Simulation summary

Task: estimate the HSEsol result for marcasite-type OsAs2.
Answer: cell volume 98.76 Å³ and number of atoms in the cell 6

Task: estimate the DFT (PBEsol) result for defect chalcopyrite ZnGa2S4.
Answer: unit cell volume (14 atoms) 285.1 Å³

Task: estimate the DFT (PBE) result for rhombohedral BAlAsSb (R3m, #160).
Answer: unit cell volume (hexagonal axes) 253.4 Å³ and number of atoms in the cell 12

Task: estimate the DFT (PBEsol) result for Au2SnS3 (Imm2).
Answer: unit cell volume 277.7 Å³, number of atoms in the cell 12 and volume per atom 23.14 Å³